First-principles data

When WVO4 [P2/c, no. 13] is calculated with r2SCANh, the largest atomic moment is 2.11 μB, the magnetisation is 0.00 T and the lead of parallel spins over the best other order is -60 meV per magnetic atom. When SnMn7O12 [Pa-3, no. 205] is calculated with r2SCAN+U, the largest atomic moment is 3.82 μB, the magnetisation is 1.53 T, the size of the spin polarisation at Fermi level is 100 % and the lead of parallel spins over the best other order is 10 meV per magnetic atom.